Q: What does SG4 give for Sr2ThCu2S5 in #12?
A: The orientationally averaged effective hole mass (harmonic average) is 0.645 mₑ, the G_VRH is 29.54 GPa, the polycrystalline Young's modulus (Hill) is 75.10 GPa, the polycrystalline Poisson's ratio ν (Hill average) is 0.271 and the speed of sound (longitudinal, polycrystalline) is 4.177 km s⁻¹.

Task: estimate the PBEsol result for Ba2LaNdN2 in P4mm.
Answer: density ρ 5.136 g/cc, mean nearest-neighbour distance 2.833 Å, La–neighbour distance averaged over the 4 closest atoms 2.447 Å and Nd–neighbour distance averaged over the 4 closest atoms 2.290 Å

Task: estimate the r²SCAN+rVV10 result for VAsTe4 in #12.
Answer: 3d-projected local density of states at the Fermi level per eV per vanadium atom 0.36, 4s-projected local density of states at the Fermi level per eV per arsenic atom 0.059, 4p-projected local density of states at the Fermi level per eV per arsenic atom 0.049, 5s-projected local density of states at the Fermi level per eV per tellurium atom 0.006 and 5p-projected local density of states at the Fermi level per eV per tellurium atom 0.33

Q: What does HSE06 give for Ag2HgSiSe4 in #7?
A: The calculated min. direct gap is 1.40 eV and the calculated band-gap energy (incl. SOC) is 1.34 eV.

Q: What does GW (G0W0 from HSE06) give for TlInCd2F4Cl2 in #107?
A: The calculated Eg (direct) is 4.879 eV.

Q: What does r²SCAN+rVV10 give for C20H18N4O12S2 in #2?
A: The sulfur electric field gradient (Vzz) is 2.11 ×10²¹ V/m², the sulfur electric field gradient (EFG) asymmetry parameter is 0.74, the modulus of the sulfur nuclear quadrupole coupling e²Qq/h is 3.54 MHz and the maximum sulfur nuclear quadrupole resonance (NQR) frequency is 1.92 MHz.

Q: What does HSE06 give for MnICl in P21/m?
A: The calculated E_gap is 3.64 eV.

Q: What does r²SCAN+rVV10 give for the GdScO3(110)/ZnO(10-10) interface?
A: The ideal work of separation (W_sep) is 1.65 J/m2, the minimum interfacial distance is 1.96 Å and the interface dipole barrier is -0.79 eV.

As measured, Nd2O3 (Ia-3) has a density of 6490 kg/m³ (cubic).
Q: What does r²SCAN give for cubic Nd2O3?
A: The density ρ is 6.47 g/cc and the decomposition energy (negative if stable) is -459 meV atom⁻¹.

Task: estimate the r²SCAN + SOC result for CB electrons in Cu2Al2TeS3 in #5.
Answer: 600 K Seebeck coefficient when doped to 1e+18 carriers per cubic centimeter -427 μV/K, 600 K Seebeck coefficient when doped to 1e+19 carriers per cubic centimeter -236 μV/K and 600 K Seebeck coefficient when doped to 1e+20 carriers per cubic centimeter -99 μV/K

Task: estimate the r²SCAN+U shifted to the HSE06 gap result for InV2O6 in #2.
Answer: calculated absorption onset relative to the band gap 0.06 eV, direct absorption edge (α = 10 μm⁻¹) 2.45 eV, direct absorption coefficient at 589 nm 0.00 per μm and limiting efficiency of a 0.5-micrometre-thick solar cell based on the direct absorption spectrum 15.2 %

Q: What does r²SCAN with HSE06 band edges give for the Ba vacancy (V_Ba) in 6H-perovskite Ba3MgSb2O9 (4f site at (1/3, 2/3, 0.09))?
A: The zero-phonon energy for electron capture at a centre of charge -1 is 3.68 eV, the structural relaxation energy after a defect of charge -1 captures an electron is 1.21 eV, the mean phonon energy ħω for electron capture at q = -1 is 50 meV, the lower bound on the HR factor for electron capture at charge -1 is 24.5, the classical activation energy for non-radiative electron capture by a centre of charge -1 is 1.25 eV and the peak emission energy Eem for electron capture at charge -1 (if radiative) is 2.46 eV.

Q: What does r²SCAN give for Mn2FeSe4 in #12?
A: The N(EF) is 0.29 per eV per atom.

Q: What does r²SCAN give for LiPd2Ga in #139?
A: The bulk elastic modulus is 132 GPa.

Q: What does r²SCAN give for FeCoSb4 in P2/m?
A: The magnetic moment per atom is 0.02 μB/atom.

Task: estimate the r²SCAN with HSE06 band edges result for ZrO2 covered by crystalline Nb3YN4, interfacial oxygen 4.5 nm⁻² (remark: a learned potential made the glass; doubtful).
Answer: barrier height ΦBp 3.48 eV

Task: estimate the r²SCAN result for Y2Ru2In in #71.
Answer: elastic modulus c44 26.2 GPa, elastic modulus c55 51.5 GPa and elastic modulus c66 35.3 GPa

Q: What does r²SCAN+rVV10 give for Im-3m Fe(110) on Pm-3m CsBr(110) (remark: this method failed a lab check: work of separation)?
A: The ideal work of separation (W_sep) is 0.551 J/m2.

Task: estimate the r²SCAN+rVV10 result for C18H12N2O2Pt in #14.
Answer: E_above_hull 208 meV atom⁻¹, cohesive energy per atom 5.46 eV/atom, density ρ 2.40 g/cc and formation energy with SOC -0.079 eV/atom

Task: estimate the r²SCAN result for TaV4Mo in #216.
Answer: shear modulus 83.4 GPa, Young's modulus E 222 GPa, Poisson's ratio 0.33, density ρ 9.16 g/cc, bulk modulus −V(∂P/∂V) 222 GPa and Ranganathan–Ostoja-Starzewski anisotropy index 0.00

Task: estimate the r²SCAN result for Sr5Zn3 in #123.
Answer: elastic modulus c11 44.5 GPa, elastic modulus c12 9.4 GPa, elastic modulus c13 11.6 GPa, elastic modulus c33 35.1 GPa, elastic modulus c44 11.5 GPa and elastic modulus c66 16.0 GPa

Q: What does r²SCAN give for Ga8As7Sb in #115?
A: The density ρ is 5.326 g/cc, the mean nearest-neighbour distance is 2.462 Å, the a is 8.107 Å, the lattice parameter c is 5.713 Å and the average nearest-neighbor distance at the 4-coordinate Ga site is 2.480 Å.

Q: What does HSE06 give for AlSiAs in #156?
A: The calculated min. direct gap is 0.44 eV and the calculated band-gap energy (incl. SOC) is 0.07 eV.

Task: estimate the r²SCAN result for BaSnGe in #156.
Answer: mean atomic volume 32.0 Å³/atom

Q: What does r²SCAN+rVV10 give for LaSb in #123?
A: The reflectance at a wavelength of 450 nm is 50 %, the reflectance at a wavelength of 550 nm is 48 %, the reflectance at a wavelength of 633 nm is 51 % and the reflectance at a wavelength of 650 nm is 52 %.

Task: estimate the r²SCAN result for Mn2Sn in #194.
Answer: elastic modulus c11 127 GPa, elastic modulus c12 73.9 GPa, elastic modulus c13 18.4 GPa, elastic modulus c33 148 GPa and elastic modulus c44 21.1 GPa

Q: What does r²SCAN+rVV10 give for Cu2MnSnTeSe3 in #8?
A: The bulk elastic modulus is 60 GPa.

Q: What does r²SCAN + SOC give for PbSnTe2 in R3m (remark: The undoped crystal's own electrons and holes change the coefficient by 10 μV/K or more up to 10¹⁹ per cm³ at 300 K, up to 10²⁰ at 600 K and up to 10²⁰ at 900 K, and the second set's often at heavier doping and lower temperature too. Those values, of which some even have their sign reversed, hang on the gap, and on giving electrons and holes the same relaxation time. r2SCAN usually makes a gap too narrow. HSE06 gives these bands a gap of 0.16 eV)?
A: The undoped Seebeck coefficient at 300 K in the density-of-states scattering model is 65 μV/K and the undoped Seebeck coefficient at 900 K in the density-of-states scattering model is -25 μV/K.

Task: estimate the r²SCAN+rVV10 with HSE06 band edges result for a Se-on-Cd antisite (Se_Cd) in Cd2TeSe in #115 (defect formation energy minimized over growth conditions) (remark: further charges may be stable).
Answer: formation energy (charge +2, Fermi level at VBM) 1.71 eV, formation energy (charge +1, Fermi level at VBM) 1.65 eV and formation energy (charge 0, Fermi level at VBM) 1.82 eV

Task: estimate the r²SCAN+rVV10 result for melt-quenched amorphous Zr0.55Si0.36Hf0.09O2 (remark: a learned potential made the glass).
Answer: density ρ 4.667 g/cc, elastic modulus 101.574 GPa, average cation CN 5.505, mean bond distance 1.998 Å and ΔEf -3.368 eV/atom

Task: estimate the r²SCAN result for CaNi4Sn2 in I4/mcm.
Answer: imaginary dielectric function ε2 (interband only) at 3 eV 11 and imaginary dielectric function ε2 (interband only) at 5 eV 8.0

Task: estimate the r²SCAN result for Y2ZnS4 in #62 (absolute temperature 600 K).
Answer: heat-carrier mean free path (median) 44 nm, thermal-conductivity-weighted median phonon group velocity 2.5 km s⁻¹ and median lifetime of the phonons responsible for heat conduction 13 ps